{"compound": "tetragonal In₂AlGaTe₄", "space_group": "I4̄2m", "method": "WC", "cell volume V [Å³]": 478.5, "number of formula units Z": 2}
{"compound": "Y4P2Se3", "space_group": "P-6m2", "method": "DFT-PBEsol", "unit cell volume [Å³]": 232.5, "number of formula units Z": 1}